Q: What does PET-OMAD-S (machine-learned potential) give for GaIn2SeTe2 (P3m1, #156)?
A: The unit cell volume (6 atoms) is 156.5 Å³.

Q: What does PET-OMat-S (machine-learned potential) give for As2NiSn (R3m, #160)?
A: The unit cell volume (hexagonal axes, 12 atoms) is 280.8 Å³.

Task: estimate the MACE-MPA-0 (machine-learned potential) result for GeLi5 (R32, #155).
Answer: unit cell volume (hexagonal axes, 18 atoms) 286.0 Å³

Q: What does MACE-MPA-0 (machine-learned potential) give for Co4Ge4TiZr3 (Pm, #6)?
A: The unit cell volume is 183.0 Å³ and the number of formula units Z is 1.

Task: estimate the MACE-MPA-0+D3(BJ) (machine-learned potential) result for Ga6SSe5 (Cm, #8).
Answer: unit cell volume (24 atoms) 580.4 Å³

Task: estimate the r2SCAN result for Ag4Ir5 (I4/mmm, #139).
Answer: unit cell volume 279.2 Å³ and number of formula units Z 2

Task: estimate the PBEsol result for MnPt5 (P2/m).
Answer: unit cell volume (Z = 1) 88.28 Å³ and volume per atom 14.71 Å³

Task: estimate the MACE-MPA-0 (machine-learned potential) result for HgSTe2Zn2 (Cm, #8).
Answer: unit cell volume (12 atoms) 346.8 Å³

Task: estimate the PBEsol result for lead diselenide (PbSe2) (I4/mcm, #140).
Answer: unit cell volume 314.0 Å³, number of atoms in the cell 12 and volume per atom 26.17 Å³

Task: estimate the r2SCAN result for CdGe2O10Si2Zn (C2, #5).
Answer: unit cell volume 341.6 Å³ and number of formula units Z 2

Q: What does PET-OMat-S (machine-learned potential) give for HfN3NbV (P312, #149)?
A: The unit cell volume is 130.1 Å³ and the number of formula units Z is 2.

Task: estimate the vdW-DF-cx result for C15 Rh2Sm.
Answer: unit cell volume (Z = 8) 423.4 Å³

Q: What does optB86b-vdW give for NiY2Zn (P4/mmm, #123)?
A: The unit cell volume is 81.93 Å³ and the number of formula units Z is 1.

Task: estimate the r2SCAN result for Fe6Ge16Si3 (R-3m, #166).
Answer: unit cell volume (hexagonal axes) 1400 Å³, number of atoms in the cell 75 and volume per atom 18.67 Å³

Q: What does r²SCAN+U give for Ba3Fe2O6 (I4/mmm, #139)?
A: The unit cell volume (Z = 2) is 344.1 Å³.

Q: What does MEAM (force field) give for nickel trialuminide (NiAl3) (R-3m, #166)?
A: The unit cell volume (hexagonal axes, 12 atoms) is 176.2 Å³ and the volume per atom is 14.68 Å³.

Task: estimate the HSE06 result for ZnHfN2 (I41/amd).
Answer: unit cell volume 180.1 Å³ and number of atoms in the cell 16

Task: estimate the r2SCAN result for Li2CdSiS4 (Pmn21).
Answer: unit cell volume 330.6 Å³, number of formula units Z 2 and volume per atom 20.66 Å³

Task: estimate the r2SCAN result for BaLaHf2N4 (P4mm).
Answer: unit cell volume 135.9 Å³ and number of atoms in the cell 8

Task: estimate the LDA result for As6BGaIn4 (Pm, #6).
Answer: unit cell volume 284.6 Å³ and number of atoms in the cell 12

Task: estimate the PET-OMat-S (machine-learned potential) result for NbW (Cmmm, #65).
Answer: unit cell volume (4 atoms) 68.33 Å³

Q: What does mBEEF give for Ba2STe (R3m, #160)?
A: The unit cell volume (hexagonal axes) is 610.3 Å³ and the number of formula units Z is 3.

Task: estimate the PET-OMAD-S (machine-learned potential) result for chalcopyrite MgP2Sn.
Answer: unit cell volume 397.1 Å³ and number of atoms in the cell 16

Q: What does r2SCAN give for AlMnRuW (F-43m, #216)?
A: The unit cell volume is 213.6 Å³ and the number of atoms in the cell is 16.